First-principles data

compound, space group, functional, computed difference between the direct and fundamental G0W0 band gaps without excitonic effects [eV]
cubic KLiBr2, "Fd-3m, cubic", G0W0@r²SCAN, 0.00
LiZn2AlS4, I-42m, G0W0@r²SCAN, 0.00
monoclinic Li2SeO4·H2O, "P2_1, monoclinic", G0W0@r²SCAN, 0.06
β-lithium orthophosphate, -, G0W0@r²SCAN, 0.12
triclinic Na7NbSiSe8, "P1, triclinic", G0W0@r²SCAN, 0.02
Na3AsS4, P-421c, G0W0@r²SCAN, 0.00